With r²SCAN, we obtain for Pt substituting for Ga in Nb₂GaC MAX phase (1/8 substitution) (remark: doubtful) a ΔE_sub of 0.06 eV.
With r²SCAN, we obtain for Zn substituting for Pt (next to 2 Pt, 4 Si, 4 Ti and 2 Zr) in ZrTiPt2Si2 in Pmc21 (1 in 8) a ΔE_sub of 2.13 eV.